Calculated properties

- Rb2K3US6 (C2/m, monoclinic): r2SCAN+rVV10 plasma frequency 0.64 eV, rms Fermi velocity 0.85 ×10⁵ m/s, resistivity times mean free path 109 ×10⁻¹⁶ Ω m², lowest plasma frequency 0.40 eV, highest plasma frequency 0.90 eV, resistivity times mean free path along best axis 60.0 ×10⁻¹⁶ Ω m²
- C4H4CuN2O4Re (P21/c, monoclinic): r2SCAN+rVV10 quadrupole coupling size (Re) 327 MHz, highest NQR line (Re) 90.3 MHz
- TiMn2Pd8 (C2/m): DFT-r2SCAN field gradient Vzz (Ti) 0.84 ×10²¹ V/m², field gradient's asymmetry (Ti) 0.89, quadrupole coupling size (Ti) 5.04 MHz, highest NQR line (Ti) 0.989 MHz, field gradient Vzz (Mn) -1.27 ×10²¹ V/m², field gradient's asymmetry (Mn) 0.92
- V3PtN (Pm-3m, cubic): DFT-r2SCAN shear modulus 145 GPa, Young's modulus 359 GPa
- TiV2 (I4/mmm), (110) surface: DFT-PBEsol surface energy 2.36 J/m²
- Ba4O3 (R-3m, rhombohedral): optB88-vdW magnetic moment 0.00 μB per atom
- Mg2Cd3Se2Te3(010) slab (Imm2, orthorhombic), slab thickness = 4.5 Å: DFT-HSE06 mean distance to the nearest neighbour 2.629 Å, distance between the film's outermost nuclei 3.171 Å, shortest distance between two atoms 2.491 Å
- BaGe2O5 (barium digermanate) (Cmce, orthorhombic), (133) facet, outermost layer 2 O (out of Ba2O10), subsurface Ba2O8 (out of Ba2O10) and 4 Ge, from the bulk band edges: DFT-HSE06 surface electron affinity 3.93 eV